| Formula | Space group | Method | Result |
|---|---|---|---|
| MnCr(PO4)2 | P21/m | DFT-HSE06 | electronic permittivity 3.53; refractive index 1.88; birefringence 0.147; reflectance below the gap 0.093; electronic polarisability 14.4 Å³ per formula unit |
| Ag3AuS2 | R32 | DFT-r2SCAN | electronic permittivity 7.42; ionic permittivity 5.73; refractive index 2.72; birefringence 0.133; reflectance below the gap 0.214; electronic polarisability 23.2 Å³ per formula unit |
| SrIr2P2 | P3221 | DFT-r2SCAN | electronic permittivity 32.7; ionic permittivity 13.0; refractive index 5.72; birefringence 0.602; reflectance below the gap 0.493; electronic polarisability 20.3 Å³ per formula unit |
| Cu2MgSiS4 | I-42m | DFT-r2SCAN | electronic permittivity 6.06; ionic permittivity 2.14; refractive index 2.46; birefringence 0.088; reflectance below the gap 0.178; electronic polarisability 22.3 Å³ per formula unit |